Simulation summary

Formula  Symmetry  Functional  Remark  Result
Mg3PdAl3Si2  No. 189  DFT-r2SCAN  -  unit-cell volume 154.2 Å³; number of atoms in the cell 9
KNaCu2O4  Pmmn  r2SCAN+rVV10  -  unit-cell volume 230.7 Å³; number of atoms in the cell 16
zinc bromide  No. 164  r2SCAN+rVV10  -  unit-cell volume 75.03 Å³; number of formula units Z 1; volume per atom 25.01 Å³
scheelite-type hafnium germanate  -  DFT-PBEsol  -  unit-cell volume (24 atoms) 247.0 Å³
CSi5  No. 13  DFT-r2SCAN  -  unit-cell volume (12 atoms) 196.0 Å³
PtBi2  P31m  PET-MAD-S 1.6 (machine-learned potential)  -  unit-cell volume 239.1 Å³; number of formula units Z 3; volume per atom 26.57 Å³
CrPt4  No. 87  DFT-PBEsol  not the ground state  unit-cell volume 143.6 Å³; number of atoms in the cell 10
Nb3W4Mo4  No. 12  DFT-r2SCAN  -  unit-cell volume (22 atoms) 358.1 Å³; volume per atom 16.28 Å³
Y5SiTe5  No. 12  r2SCAN+rVV10  -  unit-cell volume 673.2 Å³; number of formula units Z 2
Gd2SbO2  No. 139  MACE-MPA-0 (machine-learned potential)  -  unit-cell volume 204.1 Å³; number of atoms in the cell 10
magnesium metavanadate  No. 38  DFT-PBEsol  -  unit-cell volume 267.7 Å³; number of atoms in the cell 18; volume per atom 14.87 Å³
lead dioxide  No. 225  DFT-PBEsol  -  unit-cell volume (12 atoms) 151.5 Å³
Sc4HfRu  No. 123  PET-MAD-S 1.6 (machine-learned potential)  -  unit-cell volume 130.7 Å³; number of atoms in the cell 6
LaAcCl6  No. 174  r2SCAN+rVV10  -  unit-cell volume (8 atoms) 219.8 Å³
CIPSe  No. 163  PET-OMat-S+D3(BJ) (machine-learned potential)  -  unit-cell volume 458.3 Å³; number of atoms in the cell 20
TaCo2Cu  No. 156  DFT-PBEsol  -  unit-cell volume (4 atoms) 51.06 Å³; volume per atom 12.77 Å³
Na3Tb2YTe6  No. 12  r2SCAN+rVV10  -  unit-cell volume (Z = 2) 747.6 Å³; volume per atom 31.15 Å³
Mg3S2Te  No. 71  PET-OMAD-S (machine-learned potential)  -  unit-cell volume 242.4 Å³; number of atoms in the cell 12; volume per atom 20.20 Å³
Ni3PdPt4Sn4  No. 8  DFT-r2SCAN  -  unit-cell volume 394.9 Å³; number of atoms in the cell 24
Zn2InSiAs4  No. 42  PET-OMat-S (machine-learned potential)  -  unit-cell volume 770.3 Å³; number of atoms in the cell 32
ordered Hf0.25Zr0.75O2  No. 115  DFT-PBE  -  unit-cell volume (12 atoms) 138.1 Å³
Mg2Hg3Zn2Te7  R3m  SevenNet-0+D3(BJ) (machine-learned potential)  -  unit-cell volume (hexagonal axes, Z = 3) 1359 Å³; volume per atom 32.36 Å³
Na3C2As  No. 156  DFT-r2SCAN  -  unit-cell volume (24 atoms) 448.1 Å³; volume per atom 18.67 Å³
MgCd2S3  P3m1  PET-OMAD-S (machine-learned potential)  -  unit-cell volume (Z = 1) 144.0 Å³; volume per atom 24.00 Å³